Compound & Space group & Functional & Wave-like tunneling fraction of the lattice thermal conductivity at 300 K from the Boltzmann transport equation with r2SCAN [%] & Ratio of largest to smallest principal lattice thermal conductivity at 300 K from the phonon Boltzmann equation at the r²SCAN level & Lattice contribution to the thermal conductivity along the least conducting axis at 300 K, calculated by solving the BTE with the r²SCAN functional [W/(m K)] & r2SCAN Boltzmann-equation mean phonon linewidth relative to frequency at 300 K [%] & Direction-averaged lattice contribution to the thermal conductivity at 300 K from Boltzmann transport theory at the r2SCAN level [W/(m K)] \\
\hline
BiO2 & C2/c & Boltzmann equation in r2SCAN & 5.76 & 1.84 & 3.42 & 2.17 & 4.59 \\